Calculated properties

Compound	Symmetry	Case	Functional	Remark	Result
trigonal intermetallic YMg2Au3	P-3m1	-	r2SCAN	-	density of electronic states at ε_F 0.41 per eV per atom
triclinic C5H16Cl2MgO9P2	P-1	-	r2SCAN+rVV10	-	O 2p orbital occupancy per atom 5.0; O 2p-band center vs. VBM (occupied states) -3.00 eV; Cl 3p orbital occupancy per atom 5.1; Cl 3p-band center vs. VBM (occupied states) -2.22 eV
trigonal francium gold selenide (FrAu3Se2)	P-3m1	-	r2SCAN+rVV10	-	electron density-of-states effective mass 0.66 mₑ; conduction band effective density of states N_c at 300 K 1.3e+19 cm^-3; energy offset of the second conduction band from the first 0.83 eV; hole effective mass m_h* 0.70 mₑ; valence band DOS mass 1.3 mₑ; effective density of states for holes at T = 300 K 3.6e+19 cm^-3
monoclinic intermetallic Zr2Cu2Ga3	P2_1/m	neutral gallium-on-zirconium antisite (Ga_Zr) (9-fold site), 28-atom simulation cell, with respect to the elemental phases	TM	doubtful: it includes the strain energy of another functional's geometry	E_form 3.0 eV
tetragonal intermetallic MgAg4Zn4	I4/mmm	-	r2SCAN	-	σ_abs/V for a small spherical nanoparticle in water at λ = 400–700 nm 13 μm²/μm³; σ_abs/V for a small spherical nanoparticle in water at λ = 700–1350 nm 2.0 μm²/μm³
orthorhombic beryllium palladium iodide (BePdI4)	Ibam	-	G0W0 with spin-orbit coupling	-	theoretical E_g 2.7 eV
hexagonal manganese telluride (Mn2Te3)	P6_3/mcm	(10-11)-oriented surface, 8.1 Å thick film	LDA	-	WF 4.7 eV
orthorhombic Rb2GaBS4	Fddd	-	r2SCAN+rVV10	-	S-site V_zz -11.1 ×10²¹ V/m²; electric field gradient asymmetry η at the sulfur nucleus 0.72; S NQCC (absolute value) 18.5 MHz; highest NQR transition frequency for S 10.1 MHz
cubic silver hafnium telluride (AgHf4Te8)	F-43m	-	r2SCAN+rVV10	-	Ag 4d PDOS at E_F (states/eV/Ag atom) 0.013; Hf 5d PDOS at E_F (states/eV/Hf atom) 0.89; Te 5s PDOS at E_F (states/eV/Te atom) 0.005; Te 5p PDOS at E_F (states/eV/Te atom) 0.077
monoclinic Cu2HgSnTe3S	Cm	-	r2SCAN+rVV10	-	frequency-pressure slope of the highest phonon mode 8.0 cm-1/GPa; Grüneisen parameter γ_i of the highest-wavenumber mode 1.50; minimum Grüneisen coefficient of vibrational modes with wavenumbers of at least 50 cm-1 -0.6; bulk modulus B 56 GPa
tetragonal platinum silver boride (Pt2AgB2)	I4/mmm	-	r2SCAN	-	density of electronic states at ε_F 0.24 per eV per atom
alpha-GaAsO4	-	-	r2SCAN	-	theoretical E_g (direct) 4.20 eV